Computed values

C26H8Cl2F14N2O4 in P-1 was studied in HSE06+D3(BJ), where its computed minimum direct energy gap equals 2.490 eV. ScYO4 in Cm ((010)-plane biaxial strain: -1%) was studied in HSE06, where its computed minimum direct energy gap equals 5.723 eV. Within HSE06, Sn2NaRbCl6 in R3 (in the KNaSn2Cl6 lattice) is found to have a computed minimum direct energy gap of 3.966 eV. Within r2SCAN0, C2F6Se in P2_1/m is found to have a computed minimum direct energy gap of 5.387 eV.